Computed values

r2SCAN+U run on MnGeO3 ilmenite finished: bulk modulus (300 K) = 173 GPa, constant-pressure heat capacity at 300 K = 94.5 J/(mol K), specific heat (300 K) = 0.538 J/g·K